Computed values

Within r²SCAN with HSE06 band edges, F_{O} in double perovskite Ba2MgMoO6 (remark: further charges may be stable) is found to have a number of singly occupied orbitals in the +1 charge state of 0.00 and a number of singly occupied orbitals in the 0 charge state of 1.

Within r²SCAN with HSE06 band edges, Ta_{Mo} in MoO3 (space group Pna2_1, no. 33) is found to have a number of singly occupied orbitals in the +2 charge state of 1, a number of singly occupied orbitals in the +1 charge state of 0.00 and a number of singly occupied orbitals in the -1 charge state of 0.00.

Within r²SCAN+rVV10 with HSE06 band edges, Va_{Zn} in leiteite As2O4Zn is found to have a number of singly occupied orbitals in the -1 charge state of 1 and a number of singly occupied orbitals in the -2 charge state of 0.00.

Within r²SCAN with HSE06 band edges, V on U's site in Cs2UO2(P2O7) (space group Pmmn) is found to have a number of singly occupied orbitals in the +1 charge state of 0.00, a number of singly occupied orbitals in the 0 charge state of 1 and a number of singly occupied orbitals in the -1 charge state of 0.00.

Li on Mg's site in MgCd3Te4 (space group P-43m) was studied in r²SCAN+rVV10 with HSE06 band edges (remark: further charges may be stable), where its number of singly occupied orbitals in the 0 charge state equals 1 and its number of singly occupied orbitals in the -1 charge state equals 0.00.

Ca_{Sn} in ilmenite-type CaO3Sn was studied in r²SCAN with HSE06 band edges (remark: further charges may be stable), where its number of singly occupied orbitals in the 0 charge state equals 0.00, its number of singly occupied orbitals in the -1 charge state equals 1 and its number of singly occupied orbitals in the -2 charge state equals 0.00.

F_{i} in ferroelectric LiO3Ta (space group R3c, no. 161) was studied in r²SCAN with HSE06 band edges, where its number of singly occupied orbitals in the +3 charge state equals 0.00, its number of singly occupied orbitals in the +2 charge state equals 1, its number of singly occupied orbitals in the +1 charge state equals 0.00 and its number of singly occupied orbitals in the -1 charge state equals 0.00.

Within r²SCAN+rVV10 with HSE06 band edges, O_{i} in O5PdSe2 (space group C2/c, no. 15) is found to have a number of singly occupied orbitals in the -1 charge state of 1 and a number of singly occupied orbitals in the -2 charge state of 0.00.

Within r²SCAN+rVV10 with HSE06 band edges, Va_{S} in Cu3S8Ta2Tl3 (space group C2, no. 5) (site 4c at 0.17 1.0 0.93) (remark: further charges may be stable) is found to have a number of singly occupied orbitals in the +2 charge state of 0.00, a number of singly occupied orbitals in the +1 charge state of 1, a number of singly occupied orbitals in the 0 charge state of 0.00, a number of singly occupied orbitals in the -1 charge state of 1 and a number of singly occupied orbitals in the -2 charge state of 2.

Va_{Mg} in GeMg6O8 (space group Fm-3m, no. 225) was studied in r²SCAN with HSE06 band edges, where its number of singly occupied orbitals in the -1 charge state equals 1 and its number of singly occupied orbitals in the -2 charge state equals 0.00.

Va_{Ge} in GeO5Sr3 (space group P4/ncc, no. 130) was studied in r²SCAN with HSE06 band edges, where its number of singly occupied orbitals in the +2 charge state equals 2, its number of singly occupied orbitals in the +1 charge state equals 1, its number of singly occupied orbitals in the 0 charge state equals 0.00, its number of singly occupied orbitals in the -1 charge state equals 1, its number of singly occupied orbitals in the -2 charge state equals 0.00 and its number of singly occupied orbitals in the -3 charge state equals 1.

Within r²SCAN+rVV10 with HSE06 band edges, Ni_{Mg} in ordered MgBr0.5Cl1.5 (space group R-3m, no. 166) (site 9e at 0.5 0 0) is found to have a number of singly occupied orbitals in the +1 charge state of 1, a number of singly occupied orbitals in the 0 charge state of 2, a number of singly occupied orbitals in the -1 charge state of 1 and a number of singly occupied orbitals in the -2 charge state of 0.00.

Pt_{i} in B-O5Ta2 was studied in r²SCAN with HSE06 band edges (remark: further charges may be stable), where its number of singly occupied orbitals in the +5 charge state equals 1, its number of singly occupied orbitals in the +4 charge state equals 0.00, its number of singly occupied orbitals in the +2 charge state equals 0.00 and its number of singly occupied orbitals in the 0 charge state equals 0.00.

Within r²SCAN+rVV10 with HSE06 band edges, Re on Mo's site in 2H-MoSe2 (space group P63/mmc) (remark: The perfect crystal gains by a distortion that a defect or a carrier set off in another calculation, so it is probably unstable at 0 K, and these numbers are for the undistorted form) is found to have a number of singly occupied orbitals in the +1 charge state of 0.00, a number of singly occupied orbitals in the 0 charge state of 1 and a number of singly occupied orbitals in the -1 charge state of 0.00.

Within r²SCAN+rVV10 with HSE06 band edges, S_{Sn} in 4H-S2Sn (remark: further charges may be stable) is found to have a number of singly occupied orbitals in the +1 charge state of 1 and a number of singly occupied orbitals in the 0 charge state of 0.00.

N on O's site in orthorhombic LaScO3 (space group Pnma) (site 8d at 0.2 0.55 0.7) was studied in r²SCAN with HSE06 band edges, where its number of singly occupied orbitals in the +3 charge state equals 0.00, its number of singly occupied orbitals in the +2 charge state equals 1, its number of singly occupied orbitals in the +1 charge state equals 0.00, its number of singly occupied orbitals in the 0 charge state equals 1 and its number of singly occupied orbitals in the -1 charge state equals 0.00.

Within r²SCAN with HSE06 band edges, B_{i} in B2S4Sr (space group P2_1/c, no. 14) is found to have a number of singly occupied orbitals in the +3 charge state of 0.00, a number of singly occupied orbitals in the +1 charge state of 0.00, a number of singly occupied orbitals in the 0 charge state of 1 and a number of singly occupied orbitals in the -1 charge state of 0.00.

Va_{Zr} in La4O12Zr3 (space group P1, no. 1) (site 1a at 0.84 0.7 0.46) was studied in r²SCAN with HSE06 band edges, where its number of singly occupied orbitals in the +4 charge state equals 2, its number of singly occupied orbitals in the +3 charge state equals 1, its number of singly occupied orbitals in the +2 charge state equals 0.00, its number of singly occupied orbitals in the +1 charge state equals 1, its number of singly occupied orbitals in the 0 charge state equals 2 and its number of singly occupied orbitals in the -1 charge state equals 1.

Within r²SCAN+rVV10 with HSE06 band edges, Va_{H} in C19H9F6O3P (space group R-3c, no. 167) (site 18e at 0.41 0 0.25) (remark: further charges may be stable) is found to have a number of singly occupied orbitals in the 0 charge state of 1.

Within r²SCAN with HSE06 band edges, Ti_{i} in Ga4O8Ti (space group C2/m, no. 12) (remark: further charges may be stable) is found to have a number of singly occupied orbitals in the +4 charge state of 0.00, a number of singly occupied orbitals in the +3 charge state of 1 and a number of singly occupied orbitals in the +2 charge state of 2.

Va_{S} in sulvanite Cu3NbS4 (space group P-43m, no. 215) was studied in r²SCAN with HSE06 band edges (remark: further charges may be stable), where its number of singly occupied orbitals in the +1 charge state equals 1, its number of singly occupied orbitals in the 0 charge state equals 0.00 and its number of singly occupied orbitals in the -1 charge state equals 1.

Within r²SCAN+rVV10 with HSE06 band edges, Va_{Se} in S5SeSr6 (space group C2/m, no. 12) (remark: further charges may be stable) is found to have a number of singly occupied orbitals in the +2 charge state of 0.00, a number of singly occupied orbitals in the +1 charge state of 1 and a number of singly occupied orbitals in the 0 charge state of 0.00.

Within r²SCAN+rVV10 with HSE06 band edges, F on O's site in C19H20O (space group Cmc21) is found to have a number of singly occupied orbitals in the +1 charge state of 0.00 and a number of singly occupied orbitals in the 0 charge state of 1.

Within r²SCAN with HSE06 band edges, Ca_{Ti} in Ca2O4Ti (space group Pnma, no. 62) (remark: further charges may be stable) is found to have a number of singly occupied orbitals in the +1 charge state of 1, a number of singly occupied orbitals in the -1 charge state of 1 and a number of singly occupied orbitals in the -2 charge state of 0.00.